DFT results

| Formula | Symmetry | Functional | Result |
|---|---|---|---|
| Sr4PtAsO | I4mm | r2SCAN+rVV10 | volume of the unit cell 371.7 Å³; number of formula units Z 2 |
| cubic LaSi2 (lanthanum silicide) | P4_132, No. 213 | DFT-PBEsol | volume of the unit cell (12 atoms) 258.5 Å³ |
| hexagonal GaN (gallium nitride) | P6_3/mmc, No. 194 | WC | volume of the unit cell 39.54 Å³; number of formula units Z 2 |
| cubic Mg3GeS4 | Pm-3m, No. 221 | r2SCAN+rVV10 | volume of the unit cell (8 atoms) 143.9 Å³ |
| GaNi3 | Pm-3m | DFT-PBEsol | volume of the unit cell 44.25 Å³; number of formula units Z 1 |
| rhombohedral Bi3AsTe6 | R3m, No. 160 | DFT-r2SCAN | volume of the unit cell (hexagonal axes) 1040 Å³; number of atoms in the cell 30 |
| monoclinic Cs2MnF3 (cesium manganese fluoride) | C2/m, No. 12 | r2SCAN+U | volume of the unit cell (24 atoms) 715.2 Å³; volume per atom 29.80 Å³ |
| rhombohedral Ba3As2O8 | R-3m, No. 166 | DFT-r2SCAN | volume of the unit cell (hexagonal axes, 39 atoms) 616.6 Å³; volume per atom 15.81 Å³ |
| Ti2SnC MAX phase | P63/mmc | DFT-r2SCAN | volume of the unit cell (Z = 2) 119.0 Å³ |
| K2CaTiS4 | P2/m | DFT-PBEsol | volume of the unit cell 182.6 Å³; number of formula units Z 1 |
| orthorhombic BaPd3Si5 (barium palladium silicide) | Pmmn, No. 59 | DFT-r2SCAN | volume of the unit cell (18 atoms) 322.6 Å³ |
| tetragonal Ca2SbH | P4/nmm, No. 129 | DFT-PBEsol | volume of the unit cell 176.1 Å³; number of formula units Z 2 |
| orthorhombic NaOH | P2_12_12_1, No. 19 | DFT-PBE | volume of the unit cell (12 atoms) 141.8 Å³; volume per atom 11.82 Å³ |
| monoclinic IrCoSi2 (iridium cobalt silicide) | P2_1, No. 4 | SevenNet-l3i5 (machine-learned potential) | volume of the unit cell 98.65 Å³; number of atoms in the cell 8; volume per atom 12.33 Å³ |
| cubic intermetallic CuPd2In | Fm-3m, No. 225 | optB88-vdW | volume of the unit cell (Z = 4) 254.5 Å³ |
| monoclinic Zn4MgSeTe4 | Cm, No. 8 | DFT-r2SCAN | volume of the unit cell 566.4 Å³; number of formula units Z 2; volume per atom 28.32 Å³ |